Computed values

1T-stannic selenide (#164) (temperature: 600, bands: hse06, doping: 19) was studied in Boltzmann transport at a constant relaxation time (r2SCAN's bands fitted to HSE06's, with spin-orbit coupling), where its Seebeck coefficient with 10¹⁹ electrons per cm³ at 600 K from the bands alone equals -392 μV/K, its conductivity mass with 10¹⁹ electrons per cm³ at 600 K equals 0.31 mₑ, its complexity factor with 10¹⁹ electrons per cm³ at 600 K equals 6.3, its peak power factor with electrons at 600 K for 10 fs equals 40.9 μW/(cm K²), its peak power factor with electrons at 600 K for 10 fs along the best axis equals 48.6 μW/(cm K²) and its ratio of the best axis's peak power factor with electrons at 600 K to the worst axis's at that doping equals 2.0.